Calculated properties

Formula, Space group, Theory, "Unit-cell volume (hexagonal axes, Z = 3) [Å³]"
Si2 Ti1 V1, "R-3m, no. 166", PET-MAD-S 1.6 (machine-learned potential), 182.6